According to r²SCAN, Cu3NbO4 (No. 121) has an absorption of a small sphere in water (400 to 700 nm) of 12 μm²/μm³ and an absorption of a small sphere in water (700 to 1350 nm) of 0.89 μm²/μm³.
At the r²SCAN with HSE06 band edges level, Pb on Bi's site in Bi2O2(SO4) (C2/c) (in the growth that favours it most) shows a formation energy with Fermi level in mid gap of 0.05 eV.
According to r²SCAN, Sc5SiSe5 (No. 12) has a states at the Fermi level per eV per atom of its element (Sc 3d) of 0.42, a states at the Fermi level per eV per atom of its element (Si 3p) of 0.073 and a states at the Fermi level per eV per atom of its element (Se 4p) of 0.036.
At the HSE06 + spin-orbit coupling level, n-type conduction in elpasolite Rb2NaYF6 (No. 225) shows a Seebeck coefficient at 600 K (doping 1e+18 per cm³) of -496 μV/K, a Seebeck coefficient at 600 K (doping 1e+19 per cm³) of -300 μV/K and a Seebeck coefficient at 600 K (doping 1e+20 per cm³) of -126 μV/K.